Computed values

Li6NiO4 (Pmmn) was studied in HSE06, where its sizes of the largest moments within atomic spheres (Ni) equals 1.64 μB. hexagonal Zr5Sb3 (P63/mcm, no. 193) was studied in r2SCAN, where its Curie temperature equals 84 K, its mean field temperature equals 118 K, its Curie Weiss temperature equals 118 K and its magnon bandwidth equals 191 meV. Within r2SCAN, Sc2NiPtSb2 (Pm) is found to have an elastic constant (C44) of 64.1 GPa, an elastic constant (C55) of 63.9 GPa, an elastic constant (C66) of 65.1 GPa, an elastic constant (C15) of -3.8 GPa, an elastic constant (C25) of 5.3 GPa and an elastic constant (C35) of 0.7 GPa. Within r2SCAN+rVV10, orthorhombic NbCu2Cs2Te4 (C222, no. 21) is found to have a volume of 32 Å³ per atom. hexagonal InPd6Ca (P-6m2, no. 187) was studied in r2SCAN, where its resistivity times mean free path along worst axis equals 17.5 ×10⁻¹⁶ Ω m². monoclinic CuCaSrO3 (C2/m, no. 12) was studied in r2SCAN (remark: without LO-TO splitting), where its top optical phonon equals 599 cm⁻¹. monoclinic CuPt3Pd2 (C2/c, no. 15) was studied in r2SCAN, where its mean interband ε2 from 800 to 2500 nm equals 76. monoclinic PaNa2Se3 (C2/m, no. 12) was studied in HSE06, where its computed least direct gap equals 2.31 eV. BaZrAs2 (P63/mmc) was studied in rSCAN, where its density of states within about 0.4 eV of the Fermi level equals 0.178 states/eV per atom. Within PET-MAD-S 1.6 (machine-learned potential), monoclinic NbLuS4 (P2/c, no. 13) is found to have a lowest optical phonon at the zone centre (negative if imaginary) of 64.58 cm⁻¹. tetragonal Al4RuSc2Ge2 (I4/mmm, no. 139) was studied in r2SCAN, where its reflectance (450 nm) equals 45 %, its reflectance (550 nm) equals 46 %, its reflectance (633 nm) equals 45 % and its reflectance (650 nm) equals 46 %. Within r2SCAN+U, orthorhombic VSm2O5 (Pnma, no. 62) is found to have an energy of formation of -3.4 eV per atom. tetragonal Bi5PdSr8 (I-4, no. 82) was studied in r2SCAN+rVV10, where its mean Bader charge (Sr) equals 1.35 e, its mean Bader charge (Pd) equals -1.53 e and its mean Bader charge (Bi) equals -1.86 e. Within r2SCAN, orthorhombic Al2CuRu (Cmme, no. 67) is found to have a reflectance (450 nm) of 42 %, a reflectance (550 nm) of 42 %, a reflectance (633 nm) of 43 % and a reflectance (650 nm) of 43 %. Within r2SCAN, triclinic Al4Zn4Ag3 (P-1, no. 2) is found to have a bulk modulus of 90 GPa. hexagonal columbium carbide (P63/mmc, no. 194) was studied in r2SCAN, where its absorption of a small sphere in water (400 to 700 nm) equals 15 μm²/μm³ and its absorption of a small sphere in water (700 to 1350 nm) equals 3.8 μm²/μm³. Within r2SCAN, tetragonal Ti5Si2Bi (I4/mcm, no. 140) is found to have an interband ε2 (0.5 eV) of 67, an interband ε2 (0.75 eV) of 37, an interband ε2 (1 eV) of 25, an interband ε2 (1.25 eV) of 23, an interband ε2 (1.5 eV) of 20 and an interband ε2 (2 eV) of 18. Within HSE06, S on P's site in Ba3SnP3 (P21/c) (site 4e at 0.26 0.7 0.87) is found to have a transition level above valence band (+1/-1) of 0.94 eV and a transition level below conduction band (+1/-1) of 0.44 eV. tetragonal AlIn2Sb3 (I-4m2, no. 119) (at T = 600 K) was studied in r2SCAN+rVV10, where its cubic forces at classical thermal displacements percent of harmonic equals 25, its four phonon percent of heat carrying phonons scattering equals 31 and its tunnelling percent of conductivity equals 2. Within r2SCAN, LaPdAlGe2 (I-4m2) is found to have a mean Bader charge (La) of 1.46 e, a mean Bader charge (Pd) of -0.79 e, a mean Bader charge (Al) of 1.64 e and a mean Bader charge (Ge) of -1.15 e. Within r2SCAN+U, MgMn4Ta4Nb4O24 (P2) is found to have a mean electron mass of 17.00 electron masses. Within HSE06, Zn2YSnN (P4/mmm) is found to have a density of states within about 0.2 eV of the Fermi level of 0.091 states/eV per atom. C4H3Br3N2 (P-1) was studied in HSE06, where its computed band gap equals 4.4 eV. Within r2SCAN, tetragonal Sn4AuPd3Y2 (P-4m2, no. 115) is found to have a permittivity at 633 nm (ε1) of -4.3 and a permittivity at 633 nm (ε2) of 13. GePS (Pnna) was studied in r2SCAN+rVV10 shifted to the HSE06 gap, where its refractive index at long wavelengths equals 2.76, its electronic permittivity equals 7.60, its refractive index at 589 nm equals 2.99, its birefringence at long wavelengths equals 0.146, its birefringence at 589 nm equals 0.173 and its onset of direct absorption at 1 per μm equals 2.69 eV. Within r2SCAN, SrPd2Zn4 (P42/mnm) is found to have a permittivity at 633 nm (ε1) of -6.5 and a permittivity at 633 nm (ε2) of 16. Within HSE06, Y2CoCu (P4/mmm) (remark: not the ground state; doubtful) is found to have an elastic constant C44 of 36.92 GPa, a Poisson's ratio (Hill average) of 0.244, a longitudinal speed of sound in a polycrystal of 4.396 km/s, a transverse speed of sound in a polycrystal of 2.557 km/s and an elastic Debye temperature of 305.7 K. monoclinic PbTl2K2Cl6 (C2/m, no. 12) was studied in HSE06, where its computed band gap equals 4.1 eV. Within r2SCAN, tetragonal In2MgCa (P4/mmm, no. 123) is found to have a nearest neighbours (Ca–In) of 3.26 Å and a nearest neighbours (Mg–In) of 3.26 Å. The (001) surface of Pd2RhSbTe2 (Pnma) (slab: large) was studied in RPBE, where its adsorption energy of H by RPBE equals 0.01 eV, its adsorption energy of S by RPBE equals 0.36 eV and its adsorption energy of H less that of S by RPBE equals -0.35 eV. Within r2SCAN, cubic Co20V3B6 (Fm-3m, no. 225) (remark: metallic, and in good metals electrons carry most of the heat) is found to have a bulk over shear modulus of 2.06, a longitudinal sound speed of 6.90 km/s, a transverse sound speed of 3.75 km/s, a mean sound speed of 4.18 km/s, a Debye temperature of 585 K and a minimum lattice thermal conductivity of 1.8 W/(m K). cubic Sn8Pt8MnZr7 (F-43m, no. 216) was studied in r2SCAN, where its net moment equals 0.1 μB per atom.